crystal & space group & method & result \\
\hline
orthorhombic Al6P2AsSb3 & Pmm2 & DFT (PBEsol) & conventional cell volume (12 atoms) 299.2 Å³ \\
monoclinic Sc3InN4 & P2_1/m & PET-OMat-S+D3(BJ) (machine-learned potential) & unit cell volume 185.4 Å³; number of formula units Z 2 \\
cubic Sr3SiS & Pm-3m & MS2 & cell volume 173.3 Å³; number of formula units Z 1 \\
tetragonal Ba3Sr4Ag & P4/mmm & r2SCAN meta-GGA & conventional cell volume (8 atoms) 418.9 Å³ \\
TaRu2RhAl2 & P4mm & PET-OMat-S (machine-learned potential) & volume of the unit cell 87.18 Å³; number of formula units Z 1 \\
orthorhombic TiTaNiSi3 & Amm2 & MACE-MPA-0 (machine-learned potential) & volume of the conventional unit cell (Z = 2) 171.3 Å³ \\
NaLiAu & Imma & r2SCAN meta-GGA & cell volume 233.3 Å³; number of formula units Z 4 \\
tetragonal Y3Li2Ag & P4/mmm & HSE06 hybrid DFT & unit cell volume (6 atoms) 151.9 Å³ \\